Zr3Y5N8 (0001) surface (R-3m), terminated by half a plane of Y over 4 N
functional: r2SCAN meta-GGA
work function: 3.5 eV

τ-AlNi20B14 (111) surface, terminated by B over 3 Ni
functional: r2SCAN meta-GGA
work function: 5.2 eV

SnNi2Sc2 (211) surface (P4/mbm), no spin
functional: r2SCAN meta-GGA
work function: 3.8 eV

Au5Pd4 (001) surface (Immm), 11.9 Å film
functional: DFT-LDA
work function: 5.5 eV

Sn2Sc2La2O (103) surface (I4/mmm), terminated by ScO over Sn
functional: r2SCAN meta-GGA
work function: 3.2 eV

PbAgLu (10-10) surface (P-62m), terminated by Pb over Lu
functional: r2SCAN meta-GGA
work function: 4.3 eV

CuZrHf (100) surface (P4/nmm)
functional: r2SCAN meta-GGA
work function: 3.5 eV

SrTh3N4 (R-3m), (01-15) surface
functional: r2SCAN meta-GGA
work function: 2.4 eV